## AlNiAsSe (P3m1)
r2SCAN+rVV10 results
cell volume (Z = 4): 304.6 Å³